compound, space group, system, lab value, functional, remark, result
Co13Sn3, Pm-3m, -, -, PET-OMat-S (machine-learned potential), -, frequency of the lowest Γ-point optical mode (negative values denote imaginary frequencies) -91.06 cm-1
dimagnesium carbide (Mg2C), Fm-3m, "+3% biaxial strain parallel to (001), zero out-of-plane strain", -, vdW-DF3-opt1, -, frequency of the lowest Γ-point optical mode (negative values denote imaginary frequencies) 335.7 cm-1
RbBe2F5, C2, +2.25% shear strain between [001] and [010], unstrained RbBe2F5 (phase not stated): refractive index 1.332 (mean index), r2SCAN meta-GGA, -, frequency of the lowest Γ-point optical mode (negative values denote imaginary frequencies) 55.54 cm-1; mean electronic dielectric constant ε_∞ 1.841; directionally averaged long-wavelength refractive index 1.357
Ti2Rh2BiAs, P-4m2, -, -, PET-OMAD-S (machine-learned potential), -, frequency of the lowest Γ-point optical mode (negative values denote imaginary frequencies) 92.93 cm-1
Hf3S4Te2, C2/m, under biaxial strain of -1% in the (100) plane, -, r²SCAN+D3(BJ), -, frequency of the lowest Γ-point optical mode (negative values denote imaginary frequencies) 17.27 cm-1
gallium niobate (GaNbO4), Pnc2, -, -, PET-OMat-S (machine-learned potential), -, frequency of the lowest Γ-point optical mode (negative values denote imaginary frequencies) 106.8 cm-1
VFe3, Pm-3m, "under uniaxial strain of +1% in the [111] direction, other dimensions fixed", -, DFT (PBEsol), doubtful, frequency of the lowest Γ-point optical mode (negative values denote imaginary frequencies) 213.8 cm-1
RbScTe2, P63/mmc, -, -, r2SCAN meta-GGA, -, frequency of the lowest Γ-point optical mode (negative values denote imaginary frequencies) 30.86 cm-1; orientation-averaged phonon thermal conductivity at 300 K 2.490 W m-1 K-1; phonon thermal conductivity perpendicular to the c-axis at 300 K 2.838 W m-1 K-1; lattice thermal conductivity in the c direction at 300 K 1.794 W m-1 K-1; mean κ_lat of the monoisotopic crystal at T = 300 K 2.521 W m-1 K-1
Na2PdO2, R-3m, -, -, r2SCAN meta-GGA, -, frequency of the lowest Γ-point optical mode (negative values denote imaginary frequencies) 118.2 cm-1
NiAs-type niobium monosulfide, -, under biaxial strain of +1.5% in the (10-10) plane, -, vdW-DF3-opt1, -, frequency of the lowest Γ-point optical mode (negative values denote imaginary frequencies) 136.3 cm-1
Ca2SnGeS4, P2/m, -, -, B3LYP, -, frequency of the lowest Γ-point optical mode (negative values denote imaginary frequencies) -93.64 cm-1
VNbMo4, P-3m1, -, -, r2SCAN meta-GGA, -, frequency of the lowest Γ-point optical mode (negative values denote imaginary frequencies) 189.0 cm-1